Simulation summary

- Nb₂InC MAX phase (P6₃/mmc, no. 194): PW91 computed band gap 0.00 eV [expt.: band gap = 0 eV (a metal, no gap)]
- Cd(NO₃)Br (Pc, no. 7): DD-r²SCANH with spin-orbit coupling computed band gap 5.84 eV
- SrPdN (P6₃/mmc, no. 194): DFT (r2SCAN) computed band gap 0.00 eV
- PtAl2 (I4/mcm): DFT-PBEsol computed band gap 0.00 eV [expt.: PtAl2 (Fm-3m): band gap = 0 eV (a metal, no gap)]
- CaCN₂ (R3̄m, no. 166): HSEsol computed band gap 4.68 eV
- BiPd2I2 (R3m): DFT-PBE computed band gap 0.00 eV
- BaCo2Ge2O7 (C2/c): DFT (r2SCAN) computed band gap 1.72 eV
- Ba₅(Se₃)(HF₂)₂F₆ (P1, no. 1): hybrid DFT (HSE06) computed band gap 2.28 eV
- YAlO₃ (Pnma, no. 62): hybrid DFT (HSE06) computed band gap 7.44 eV
- V3Al2 (I4/mmm): DFT (r2SCAN) computed band gap 0.00 eV
- tetragonal BaO₂ (I4/mmm, no. 139), shear strain of +4.5% between the [110] and [001] directions: HSE06@PBE computed band gap 3.95 eV
- RaAu₂SnTe₄ (I222, no. 23): r²SCAN+rVV10 computed band gap 0.25 eV
- Sr2Mn2BiAs3 (Imm2): r²SCAN+rVV10 computed band gap 0.12 eV
- YWO₄Cl (C2/m, no. 12): hybrid DFT (HSE06) computed band gap 4.53 eV
- SrCuScSe₃ (Cmcm, no. 63): hybrid DFT (HSE06) computed band gap 1.57 eV
- CsClO₄ (F4̄3m, no. 216): hybrid DFT (HSE06) computed band gap 7.23 eV